Simulation summary

V<sub>2</sub>SiO<sub>4</sub> (Pmma) by r2SCAN+U (remark: without scattering by spins) -> κ<sub>L</sub> along a at 300 K (BTE, r2SCAN+U) 28.77 W m-1 K-1, lattice contribution to the thermal conductivity along b at 300 K (Peierls–Boltzmann equation, r2SCAN with a Hubbard U correction) 38.26 W m-1 K-1, κ<sub>L</sub> along c at 300 K (r2SCAN+U, phonon BTE) 18.13 W m-1 K-1, lattice thermal conductivity along the most conductive direction at 300 K (BTE, r2SCAN+U) 38.26 W m-1 K-1, κ<sub>l</sub>,avg (300 K, isotopically pure, BTE, r²SCAN+U) 28.50 W m-1 K-1